DFT-r2SCAN run on InGa2Al3As4Sb2 [Cm] finished: density = 4.717 g/cm³, mean distance to the nearest neighbour = 2.511 Å, lattice constant a = 15.50 Å, lattice constant b = 4.167 Å, lattice constant c = 9.957 Å, β of the conventional cell = 105.9 °
DFT-r2SCAN run on Sr2Rh3Sn4 [Fmmm] finished: reflectance (450 nm) = 53 %, reflectance (550 nm) = 55 %, reflectance (633 nm) = 56 %, reflectance (650 nm) = 55 %